Computed values

Task: estimate the r²SCAN+rVV10 result for BaIn2As2 (space group P6_3/mmc).
Answer: volume of the conventional unit cell (10 atoms) 298.3 Å³ and volume per atom 29.83 Å³

Q: What does MACE-MPA-0 (machine-learned potential) give for GeSi13 (space group Cm)?
A: The volume of the conventional unit cell is 577.4 Å³, the number of atoms in the cell is 28 and the volume per atom is 20.62 Å³.

Q: What does DFT (r2SCAN) give for Nb6Si (space group C2/m)?
A: The volume of the conventional unit cell (Z = 8) is 975.5 Å³ and the volume per atom is 17.42 Å³.

Q: What does Stillinger-Weber (force field) give for ordered HgS0.5Te0.5 (space group R3m)?
A: The volume of the conventional unit cell (hexagonal axes) is 348.2 Å³ and the number of atoms in the cell is 12.